crystal  space group  system  method  remark  ΔE vs. Cm order [meV atom⁻¹]
Mg2Cd2ZnS5  P1  P1 configuration, 50% heteroatomic pairs  sX-LDA  doubtful: it includes the strain energy of another functional's geometry  1.745